Computed values

V7Ga3H2 in Cmmm; r2SCAN; electrons per atom (filled shells, V 3d) 4.0; band centre from the Fermi level (filled shells, V 3d) -1.73 eV; electrons per atom (filled shells, Ga 4s) 1.1; band centre from the Fermi level (filled shells, Ga 4s) -7.38 eV; electrons per atom (filled shells, Ga 4p) 2.6; band centre from the Fermi level (filled shells, Ga 4p) -3.14 eV
BaHgSnS4 in Ama2; r2SCAN+rVV10; electrons per atom (filled shells, Ba 5p) 6.0; band centre from the valence band top (filled shells, Ba 5p) -11.73 eV; electrons per atom (filled shells, Hg 5d) 9.9; band centre from the valence band top (filled shells, Hg 5d) -5.91 eV; electrons per atom (filled shells, Sn 5s) 1.2; band centre from the valence band top (filled shells, Sn 5s) -8.10 eV
double perovskite La2CoTiO6; r2SCAN+U; electrons per atom (filled shells, Ti 3d) 1.9; band centre from the valence band top (filled shells, Ti 3d) -3.61 eV; electrons per atom (filled shells, O 2p) 4.9; band centre from the valence band top (filled shells, O 2p) -2.71 eV
PbTiO3 in C2/m; r2SCAN+rVV10; electrons per atom (filled shells, O 2p) 4.9; band centre from the valence band top (filled shells, O 2p) -2.56 eV
Sr3NiIr2O9 in P-3m1; r2SCAN+U; electrons per atom (filled shells, Ni 3d) 8.1; band centre from the Fermi level (filled shells, Ni 3d) -4.03 eV; electrons per atom (filled shells, Ir 5d) 6.3; band centre from the Fermi level (filled shells, Ir 5d) -4.94 eV; electrons per atom (filled shells, O 2p) 5.1; band centre from the Fermi level (filled shells, O 2p) -3.90 eV
TiTa in P4/mmm; r2SCAN; electrons per atom (filled shells, Ti 3d) 2.9; band centre from the Fermi level (filled shells, Ti 3d) -1.13 eV; electrons per atom (filled shells, Ta 5d) 4.2; band centre from the Fermi level (filled shells, Ta 5d) -1.63 eV
La4CoAg in P2_1/m; r2SCAN; electrons per atom (filled shells, Ag 4d) 9.7; band centre from the Fermi level (filled shells, Ag 4d) -5.14 eV
V3Mn2Ru in P4/mmm; r2SCAN; electrons per atom (filled shells, V 3d) 3.9; band centre from the Fermi level (filled shells, V 3d) -2.26 eV; electrons per atom (filled shells, Mn 3d) 5.8; band centre from the Fermi level (filled shells, Mn 3d) -2.69 eV; electrons per atom (filled shells, Ru 4d) 7.3; band centre from the Fermi level (filled shells, Ru 4d) -3.43 eV
CsYbTe4 in P4/nbm; r2SCAN+rVV10; electrons per atom (filled shells, Cs 5p) 6.0; band centre from the Fermi level (filled shells, Cs 5p) -8.78 eV; electrons per atom (filled shells, Yb 5d) 1.9; electrons per atom (filled shells, Yb 4f) 13.6; band centre from the Fermi level (filled shells, Yb 4f) -0.94 eV; electrons per atom (filled shells, Te 5s) 1.8
Cu2ZnSiSeS3 in Cm; r2SCAN; electrons per atom (filled shells, Cu 3d) 9.8; band centre from the valence band top (filled shells, Cu 3d) -1.87 eV; electrons per atom (filled shells, Zn 3d) 10; band centre from the valence band top (filled shells, Zn 3d) -7.52 eV; electrons per atom (filled shells, Si 3p) 2.2; electrons per atom (filled shells, Se 4p) 4.8
Ba2Zn6Sn3 in P-62m; r2SCAN; electrons per atom (filled shells, Ba 5p) 6.0; band centre from the Fermi level (filled shells, Ba 5p) -13.85 eV; electrons per atom (filled shells, Zn 3d) 10; band centre from the Fermi level (filled shells, Zn 3d) -7.51 eV; electrons per atom (filled shells, Sn 5s) 1.7; band centre from the Fermi level (filled shells, Sn 5s) -7.62 eV
LiGdUF8 in I-4; r2SCAN+U; electrons per atom (filled shells, Gd 5d) 0.9; band centre from the valence band top (filled shells, Gd 5d) -5.25 eV; electrons per atom (filled shells, Gd 4f) 7.1; band centre from the valence band top (filled shells, Gd 4f) -3.55 eV; electrons per atom (filled shells, U 6d) 1.1; band centre from the valence band top (filled shells, U 6d) -5.60 eV
Hf2Ni9Te in P4/mmm; r2SCAN; electrons per atom (filled shells, Te 5p) 4.3; band centre from the Fermi level (filled shells, Te 5p) -6.06 eV
Ca2CdSnCl8 in P2/m; r2SCAN+rVV10; electrons per atom (filled shells, Cd 4d) 10; band centre from the valence band top (filled shells, Cd 4d) -7.73 eV; electrons per atom (filled shells, Sn 5s) 2.0; band centre from the valence band top (filled shells, Sn 5s) -4.41 eV; electrons per atom (filled shells, Sn 5p) 1.3; electrons per atom (filled shells, Cl 3p) 5.7
BaFe(PO4)(OH) in P2_12_12_1; r2SCAN+U; electrons per atom (filled shells, Ba 5p) 5.9; band centre from the valence band top (filled shells, Ba 5p) -11.78 eV; electrons per atom (filled shells, Fe 3d) 6.2; band centre from the valence band top (filled shells, Fe 3d) -3.17 eV; electrons per atom (filled shells, H 1s) 0.3; band centre from the valence band top (filled shells, H 1s) -7.07 eV
C12H11I2N2ORh in P-1; r2SCAN+rVV10; electrons per atom (filled shells, N 2p) 3.4; band centre from the valence band top (filled shells, N 2p) -5.52 eV; electrons per atom (filled shells, H 1s) 0.6; band centre from the valence band top (filled shells, H 1s) -5.88 eV; electrons per atom (filled shells, Rh 4d) 7.7; band centre from the valence band top (filled shells, Rh 4d) -2.79 eV
Zr4PdAg in Cmmm; r2SCAN; electrons per atom (filled shells, Zr 4d) 3.1; band centre from the Fermi level (filled shells, Zr 4d) -1.50 eV; electrons per atom (filled shells, Pd 4d) 9.3; band centre from the Fermi level (filled shells, Pd 4d) -3.35 eV; electrons per atom (filled shells, Ag 4d) 9.7; band centre from the Fermi level (filled shells, Ag 4d) -5.52 eV
La3RhAu in Cmcm; r2SCAN; electrons per atom (filled shells, La 5d) 2.1; band centre from the Fermi level (filled shells, La 5d) -1.92 eV; electrons per atom (filled shells, La 4f) 0.2; band centre from the Fermi level (filled shells, La 4f) -2.02 eV; electrons per atom (filled shells, Rh 4d) 8.3; band centre from the Fermi level (filled shells, Rh 4d) -2.93 eV
DyPt2Ge2 in I4/mmm; r2SCAN; electrons per atom (filled shells, Dy 5d) 2.0; band centre from the Fermi level (filled shells, Dy 5d) -2.89 eV; electrons per atom (filled shells, Pt 5d) 9.0; band centre from the Fermi level (filled shells, Pt 5d) -3.92 eV; electrons per atom (filled shells, Ge 4s) 1.3; band centre from the Fermi level (filled shells, Ge 4s) -9.87 eV
Ba4Bi3NiO12 in Im-3m; r2SCAN+U; electrons per atom (filled shells, Ba 5p) 5.9; band centre from the Fermi level (filled shells, Ba 5p) -12.19 eV; electrons per atom (filled shells, Bi 6s) 1.1; band centre from the Fermi level (filled shells, Bi 6s) -9.79 eV; electrons per atom (filled shells, Bi 6p) 1.1; band centre from the Fermi level (filled shells, Bi 6p) -5.47 eV
ScHf2Pd4Ge4 in Immm; r2SCAN; electrons per atom (filled shells, Ge 4s) 1.3; band centre from the Fermi level (filled shells, Ge 4s) -9.44 eV; electrons per atom (filled shells, Ge 4p) 3.1; band centre from the Fermi level (filled shells, Ge 4p) -3.62 eV
C17H14Cl2O3 in P-1; r2SCAN+rVV10; electrons per atom (filled shells, C 2p) 2.7; band centre from the valence band top (filled shells, C 2p) -5.41 eV; electrons per atom (filled shells, H 1s) 0.7; band centre from the valence band top (filled shells, H 1s) -5.98 eV; electrons per atom (filled shells, O 2p) 4.3; band centre from the valence band top (filled shells, O 2p) -4.39 eV
La2Cu4Zn3Ga in P-4m2; r2SCAN; electrons per atom (filled shells, Zn 3d) 10; band centre from the Fermi level (filled shells, Zn 3d) -7.39 eV; electrons per atom (filled shells, Ga 4s) 1.3; band centre from the Fermi level (filled shells, Ga 4s) -6.29 eV; electrons per atom (filled shells, Ga 4p) 2.7; band centre from the Fermi level (filled shells, Ga 4p) -2.43 eV
Ti3GaC in Cmcm; r2SCAN; electrons per atom (filled shells, Ti 3d) 2.8; band centre from the Fermi level (filled shells, Ti 3d) -1.87 eV; electrons per atom (filled shells, Ga 4s) 1.2; band centre from the Fermi level (filled shells, Ga 4s) -6.64 eV; electrons per atom (filled shells, Ga 4p) 2.6; band centre from the Fermi level (filled shells, Ga 4p) -2.24 eV